First-principles data

TiSi2O6 (C2); PBE; unit cell volume 261.8 Å³; number of formula units Z 2
Pt2AuCu (P4/mmm); HSE06; unit cell volume (4 atoms) 60.20 Å³; volume per atom 15.05 Å³
GeW2O6 (P2_1/c); r2SCAN+rVV10; unit cell volume 375.8 Å³; number of formula units Z 4
MgVRh2 (Fm-3m); LAK; unit cell volume (Z = 4) 232.8 Å³
CsScO2 (cesium scandium oxide) (R3m); r2SCAN; unit cell volume (hexagonal axes) 194.5 Å³; number of formula units Z 3
NaRb2TeF (P4/mmm); PBEsol+D3; unit cell volume (5 atoms) 144.2 Å³; volume per atom 28.84 Å³
KAlF4 (potassium aluminum fluoride) (P4/mbm); PBEsol; unit cell volume 157.3 Å³; number of formula units Z 2; volume per atom 13.11 Å³
LiAlBr4 (lithium aluminum bromide) (P2_1/m); PBEsol; unit cell volume 357.4 Å³; number of atoms in the cell 12
Mg6IrZn12 (R-3); r2SCAN; unit cell volume (hexagonal axes) 933.7 Å³; number of atoms in the cell 57; volume per atom 16.38 Å³
ordered Cd0.25Hg0.5Zn0.25S (Amm2); r2SCAN; unit cell volume 385.8 Å³; number of atoms in the cell 16; volume per atom 24.11 Å³
PbTaS2 (lead tantalum sulfide) (P6_3/mmc); r2SCAN+rVV10; unit cell volume 172.4 Å³; number of formula units Z 2
Li-Mg-Sn compound Li2MgSn (Fm-3m); PBE; unit cell volume 298.9 Å³; number of atoms in the cell 16
Heusler TiRu2Al (Fm-3m); PET-OMat-S (machine-learned potential); unit cell volume (16 atoms) 225.7 Å³; volume per atom 14.11 Å³
Ca9Pb3O2 (calcium lead oxide) (P-3m1); r2SCAN; unit cell volume 354.2 Å³; number of formula units Z 1
LaLuNb2O8 (I-4); MACE-MPA-0 (machine-learned potential); unit cell volume 320.1 Å³; number of formula units Z 2; volume per atom 13.34 Å³
Hf-Ta-W-Mo compound HfTaWMo (Pmmm); vdW-DF2; unit cell volume 74.79 Å³; number of atoms in the cell 4
Mg4Sn3GeN8 (P1); r2SCAN; unit cell volume (16 atoms) 213.6 Å³
HfTi2C (hafnium titanium carbide) (Cmmm); PBEsol; unit cell volume 121.3 Å³; number of formula units Z 2
Ti5Ge3 (P63/mcm); optB88-vdW; unit cell volume 257.9 Å³; number of atoms in the cell 16; volume per atom 16.12 Å³
RbCdSbBr6 (P312); r2SCAN; unit cell volume 343.4 Å³; number of formula units Z 1; volume per atom 38.16 Å³
Dy15AsO24 (P1); r2SCAN; unit cell volume (Z = 1) 597.6 Å³; volume per atom 14.94 Å³
HfNiSi2 (Pmn21); AM05; unit cell volume 109.7 Å³; number of formula units Z 2; volume per atom 13.71 Å³
ordered MnSn0.5Ge0.5 (I4mm); HISS (remark: doubtful: the run may have ended in a false, metastable or unconverged electronic or spin state); unit cell volume (8 atoms) 118.5 Å³
MgI2·2H2O (C2/m); rev-vdW-DF2; unit cell volume 315.2 Å³; number of atoms in the cell 18